First-principles data

Measurements on YIr3 (R-3m) find a band gap of 0 eV (a metal, no gap). According to DFT-r2SCAN, YIr3 [R-3m] has a calculated VBM–CBM gap of 0.00 eV.